Simulation summary

Within r2SCAN+rVV10, CaLa2GaN (calcium lanthanum gallium nitride) [P4/mmm, #123] is found to have an unscreened free-carrier plasma energy ħω_p of 1.94 eV, a smallest principal value of unscreened ħω_p of 1.88 eV, a lowest-energy plasmon of 11.13 eV, a total solar absorptance of an opaque surface of 54 %, a visible light transmittance of a 10 nm film of 29 % and a width of the energy range where the principal components of Re ε differ in sign of 0.00 eV.
a film of Ba2P2O7 on GaN was studied in dielectric-dependent PBE0 (remark: a learned potential made the glass), where its computed insulator band gap equals 7.82 eV.